First-principles data

Na2LiGaP2 in Ibam; DFT (r2SCAN); volume per atom 19.1 Å³ per atom
non-crystalline SiAlCaGeO$_x$ (Si:Al:Ca:Ge = 63:17:10:10); r2SCAN+rVV10 (remark: a learned potential made the glass); optical relative permittivity ε$_{opt}$ 2.38; static dielectric constant 5.53
Al$_2$Ga$_2$Ba$_2$Se$_7$S in Cm, No. 8; DD-r2SCANH; computed energy band gap 3.62 eV
CsCl-type PdMn, +2% equibiaxial strain in (110); hybrid DFT (HSE06) (remark: not the ground state; without LO-TO splitting); highest phonon wavenumber at q = 0 (without LO–TO splitting) 202 1/cm
FeGa2Se4 in P-42m; hybrid DFT (HSE06) (remark: not the ground state); net magnetic moment μ 0.57 μ_B/atom
FeNi in I4$_1$/amd, No. 141; DFT (r2SCAN); DOS within ~0.2 eV of E$_F$ 0.785 states/eV per atom; Fermi-surface average of v$_F$ 3.358 10⁵ m/s; electron spin polarization in an energy window around E$_F$ -65.73 %; largest atomic spin magnetic moment 3.041 Bohr magnetons; vs experiment: Fe0.5Ni0.5 (alloy, Fm-3m): ordered moment 2.54 μB (single crystal, for Fe, 300 K, disordered, neutron scattering)
K$_2$CdSe$_2$O$_6$ in R$\bar{3}$m, No. 166, Tb at the Cd position (Tb$_\text{Cd}$); r2SCAN with HSE06 band edges (remark: 4f levels left out); (+1/-1) thermodynamic transition level above the valence band edge 4.24 eV; (+1/-1) thermodynamic transition level below the conduction band edge 1.23 eV
HgAlTeBr in P3m1; hybrid DFT (HSE06); computed E$_g$ (direct) 2.90 eV; bandgap calculated with spin–orbit coupling (SOC) 2.68 eV; computed spin-orbit-corrected direct band-gap energy 2.88 eV
Hg3(PO4)Cl in P213; DFT (r2SCAN); electric field gradient V$_{zz}$ at P -2.39 ×10²¹ V/m²; P-site field-gradient asymmetry parameter 0.00; electric field gradient V$_{zz}$ at Cl -2.43 ×10²¹ V/m²; Cl-site field-gradient asymmetry parameter 0.00; Cl quadrupolar coupling constant C$_Q$ (absolute value) 4.80 MHz; highest zero-field quadrupole resonance frequency of the Cl nuclei 2.40 MHz
orthorhombic GeS in Pnma, As on Ge's site, in the growth that favours it most; r2SCAN+rVV10 with HSE06 band edges; formation energy at the VBM for charge state +1 0.30 eV; formation energy at the VBM for charge state 0 1.50 eV; formation energy at the VBM for charge state -1 2.45 eV
C22H32Cl2Cu2N6O10 in P-1; r2SCAN+rVV10; average net Bader charge per N atom -1.17 e; average net Bader charge per H atom 0.13 e; average net Bader charge per Cu atom 1.07 e; average net Bader charge per C atom 0.23 e; average net Bader charge per O atom -1.08 e; average net Bader charge per Cl atom 3.29 e
SnBiSbO$_6$ in P312, No. 149, Sb-on-Sn antisite defect (Sb$_\text{Sn}$), in the growth limit that most favours this defect; r2SCAN with HSE06 band edges; formation energy at the VBM for charge state +1 -2.23 eV; formation energy at the VBM for charge state -1 3.83 eV
Pt$_3$Ag$_2$IrMo$_2$ in Pmm2, No. 25, -1% strain applied along the [001] axis; PET-OMat-S (machine-learned potential); volume per atom 15.6 Å³ per atom
AlTh$_2$H$_4$ in I4/mcm, No. 140, n-type carriers; r2SCAN + spin-orbit coupling (remark: The undoped crystal's own electrons and holes change the coefficient by 10 μV/K or more up to 10²¹ per cm³ at 300 K, up to 10²¹ at 600 K and up to 10²¹ at 900 K, and the second set's often at heavier doping and lower temperature too. Those values, of which some even have their sign reversed, hang on the overlap, and on giving electrons and holes the same relaxation time. r2SCAN can close a real gap. HSE06 gives these bands no gap); peak τ-scaled power factor σS²/τ at 900 K 0.00059 ×10¹⁰ W/(m K² s)
Ti$_2$Se$_3$ in R$\bar{3}$m, No. 166, +2% strain along [11$\bar{2}$0], no Poisson relaxation; BEEF-vdW; DOS within ~0.2 eV of E$_F$ 0.953 states/eV per atom; strain energy per atom 1.740 meV/atom; uniaxial tensile stress (negative in compression) 1.736 GPa
SrO$_2$H$_2$ in Pnma, No. 62; vdW-DF3-opt2; volume per atom 11.5 Å³ per atom